CaS3 in Aea2
functional: GGA-PBEsol
average volume per atom: 21.3 Å3/atom

CO2 in Pbcn, orthorhombic, at 1.5 GPa
functional: PBEsol+D3(BJ)
CBM effective mass: 0.75 m_0

Ti6CN in P-31c, trigonal, N(i)⁰ center, 48-atom cell
functional: GGA-PBEsol
electronic density of states near the Fermi level (within about 0.4 eV): 0.917 states/eV per atom

AgAs2O6 in C2/m, monoclinic
functional: r²SCAN
remark: elastically unstable
crystal density: 5.94 g/cm³

Cr3AgO9 in C222_1, orthorhombic
functional: r²SCAN+U
ΔE_f: -1.41 eV/atom

UThMgO6 in P-31c, trigonal
functional: r²SCAN
calculated E_g^dir: 2.14 eV
calculated E_g (with SOC): 1.92 eV

CuAlOTe in P4/nmm
functional: r²SCAN
Fermi-level spin polarization magnitude: 37 %

Zn3Pt4La2Ge in P-4m2, tetragonal
functional: r²SCAN
Re(ε) at 633 nm: -3.1
ε″(633 nm): 16

Y2CuAuO4 in P-6m2
functional: r²SCAN
calculated smallest same-k valence-to-conduction gap with SOC: 2.82 eV

CaAs2 in Pnma, orthorhombic
functional: r²SCAN
bare plasma frequency ω_pl: 1.05 eV
rms band velocity at the Fermi level: 3.90 ×10⁵ m/s
ρλ: 188 ×10⁻¹⁶ Ω m²
min. plasma freq.: 0.46 eV
largest principal value of ω_p: 1.62 eV
ρλ product along the best axis: 91.4 ×10⁻¹⁶ Ω m²

Ba2LaIn3 in Cmmm
functional: r²SCAN
number of electrons in occupied 5s states per In atom: 1.5
centre of gravity of the occupied In 5s states with respect to the Fermi energy: -5.13 eV
number of electrons in occupied 5p states per In atom: 2.4
centre of gravity of the occupied In 5p states with respect to the Fermi energy: -1.23 eV

C15H12N4S in P-1
functional: HSE06
calculated E_g^dir: 3.33 eV
calculated E_g (with SOC): 3.30 eV

NaTl3Os2O9 in Cmcm
functional: r²SCAN
energy above the hull (EAH): 18 meV atom⁻¹
cohesive energy of the solid: 4.40 eV/atom
crystal density: 8.35 g/cm³
energy of formation including the spin-orbit interaction: -1.083 eV/atom

Hf2AlN in R-3m
functional: r²SCAN
bulk modulus K: 160 GPa

Hf2PrLiN4 in Cmcm, orthorhombic
functional: r²SCAN shifted to the HSE06 gap
index of refraction along a at a wavelength of 589 nm: 3.60
refractive index along the b axis at 589 nm: 3.04
real part of the refractive index for E ∥ c at 589 nm: 2.85

WMo2Se6 in P3m1
functional: r²SCAN+rVV10 shifted to the HSE06 gap
n_∞: 3.49
electronic dielectric constant: 12.2
optical constant n at 589 nm: 4.22
Δn (long-wavelength limit): 0.747
Δn(589 nm): 1.387
direct absorption onset at α = 1 μm⁻¹: 1.85 eV

AlTc on a-ZrO2
functional: r²SCAN
remark: a learned potential made the glass
Φ_m of the separated electrode: 4.17 eV
rigid work of separation: 2.58 J/m²

Sb/ZnSe(110) Schottky junction
functional: r²SCAN with HSE06 band edges
remark: this method failed a lab check: a barrier's change between two contacts on one III–V crystal; this method failed a lab check: a barrier's change between two nitrides or other such compounds on Si or Ge
electron Schottky barrier: 1.01 eV
hole Schottky barrier: 1.28 eV
measured: Sb on ZnSe: Schottky barrier for electrons 1.34 eV (300 K, n-type, highest reported value)

1T''-VTe2, +1.8% shear strain between [100] and [010]
functional: LDA
electronic density of states near the Fermi level (within about 0.2 eV): 0.605 states/eV per atom

Hf2NbGa in P4/mmm
functional: r²SCAN
N(E_F) with SOC: 0.92 per eV per atom

Pt2LaSr7 in C2, monoclinic
functional: r²SCAN
crystal density: 4.20 g/cm³
cohesive energy of the solid: 3.25 eV/atom

P-3m1 Ag2BaS2(0001)/Fd-3m Si(111) heterostructure
functional: r²SCAN+rVV10 with HSE06 band edges
band offset VBM(Ag2BaS2) − VBM(Si): -1.17 eV
band offset CBM(Ag2BaS2) − CBM(Si): -0.296 eV

I4/mmm MoSi2(001)/I4/mcm Ta2B(001)
functional: r²SCAN+rVV10
work of separation (WoS): 4.42 J/m²
shortest film–substrate distance: 2.43 Å
contact potential difference: -0.43 eV

In2Pd3 in P6_3/mmc, hexagonal
functional: r²SCAN
V_zz(Pd): -7.11 ×10²¹ V/m²
quadrupole asymmetry parameter for palladium: 0.59
modulus of the palladium nuclear quadrupole coupling e²Qq/h: 113 MHz
highest Pd NQR frequency: 32.1 MHz